{"formula": "MgGeSb2", "sg": "I-42d", "xc": "r2SCAN+rVV10", "effective mass of electrons [m₀]": 0.26}
{"formula": "CBTSe", "sg": "Ama2, no. 40", "xc": "r2SCAN+rVV10", "effective mass of electrons [m₀]": 0.20}
{"formula": "Ba4Zr3PbO12", "sg": "Im-3m, no. 229", "xc": "DFT (PBEsol)", "effective mass of electrons [m₀]": 0.37}
{"formula": "TlYHgF6", "sg": "P312, no. 149", "xc": "r2SCAN meta-GGA", "effective mass of electrons [m₀]": 1.20}
{"formula": "CoRuAsO6", "sg": "P-31c", "xc": "r2SCAN+U", "effective mass of electrons [m₀]": 2.30}
{"formula": "chlorine", "sg": "Cmce, no. 64", "xc": "TASK", "remark": "doubtful", "effective mass of electrons [m₀]": 3.64}
{"formula": "HgRh2Se4", "sg": "Fd-3m, no. 227", "xc": "r2SCAN meta-GGA", "effective mass of electrons [m₀]": 0.31}
{"formula": "Na2TcF6", "sg": "P-3m1, no. 164", "xc": "r2SCAN meta-GGA", "effective mass of electrons [m₀]": 19.00}
{"formula": "Sr2PH", "sg": "P21/c", "xc": "r2SCAN meta-GGA", "effective mass of electrons [m₀]": 1.10}
{"formula": "AlIn2GaTeSeS2", "sg": "Pm, no. 6", "xc": "DFT-LDA", "effective mass of electrons [m₀]": 0.28}
{"formula": "CaCl2F2", "sg": "C2/m, no. 12", "xc": "r2SCAN+rVV10", "effective mass of electrons [m₀]": 2.70}
{"formula": "TlLa2ScO6", "sg": "P21/c", "xc": "r2SCAN meta-GGA", "effective mass of electrons [m₀]": 0.99}
{"formula": "Ag2GeSiS4", "sg": "Fmm2, no. 42", "xc": "DFT-LDA", "effective mass of electrons [m₀]": 0.37}
{"formula": "Mg5ZnS2Se2Te2", "sg": "P1, no. 1", "xc": "DFT-LDA", "effective mass of electrons [m₀]": 0.18}
{"formula": "La2MoO6", "sg": "C2/c, no. 15", "xc": "r2SCAN meta-GGA", "effective mass of electrons [m₀]": 8.80}
{"formula": "SrSbS2F", "sg": "P-1, no. 2", "xc": "r2SCAN+rVV10", "effective mass of electrons [m₀]": 0.41}
{"formula": "SrCaNCl", "sg": "P-3m1, no. 164", "xc": "SG4", "effective mass of electrons [m₀]": 0.76}
{"formula": "NaMoO3F", "sg": "P21/m, no. 11", "xc": "r2SCAN meta-GGA", "effective mass of electrons [m₀]": 3.30}
{"formula": "In4SnS4", "sg": "Pa-3, no. 205", "xc": "r2SCAN+rVV10", "effective mass of electrons [m₀]": 0.20}
{"formula": "CaGe3Cl8", "sg": "Cm, no. 8", "xc": "r2SCAN+rVV10", "effective mass of electrons [m₀]": 0.44}
{"formula": "vanadium pentoxide", "sg": "Pbam, no. 55", "xc": "r2SCAN meta-GGA", "effective mass of electrons [m₀]": 1.20}
{"formula": "C14H6F8Si", "sg": "C2/c, no. 15", "xc": "r2SCAN+rVV10", "effective mass of electrons [m₀]": 2.90}
{"formula": "C6H10N8O12Sr", "sg": "C2/c, no. 15", "xc": "r2SCAN+rVV10", "effective mass of electrons [m₀]": 13.00}
{"formula": "(UO2)2(C2O4)(OH)2·2H2O", "sg": "P-1, no. 2", "xc": "r2SCAN+rVV10", "effective mass of electrons [m₀]": 42.00}
{"formula": "MgZnSi2O6", "sg": "C2/c", "xc": "r2SCAN meta-GGA", "effective mass of electrons [m₀]": 0.48}
{"formula": "Ag2SiS3", "sg": "Cc, no. 9", "xc": "r2SCAN meta-GGA", "effective mass of electrons [m₀]": 0.24}
{"formula": "GaSbO3", "sg": "Cc", "xc": "r2SCAN meta-GGA", "effective mass of electrons [m₀]": 0.61}
{"formula": "Ag3Bi3ZrSe8", "sg": "R-3m, no. 166", "xc": "r2SCAN+rVV10", "effective mass of electrons [m₀]": 0.24}
{"formula": "ScAgSe2", "sg": "P-3m1", "case": "+0.75% biaxial strain in the (10-10) plane", "xc": "DFT (PBEsol)", "remark": "doubtful", "effective mass of electrons [m₀]": 0.39}
{"formula": "BaPdO3", "sg": "P6322, no. 182", "xc": "SCAN+rVV10", "remark": "doubtful", "effective mass of electrons [m₀]": 2.02}
{"formula": "BaNiPaS3", "sg": "Cmcm, no. 63", "xc": "r2SCAN meta-GGA", "effective mass of electrons [m₀]": 1.60}
{"formula": "HgInZrI6", "sg": "P312, no. 149", "xc": "r2SCAN+rVV10", "effective mass of electrons [m₀]": 4.50}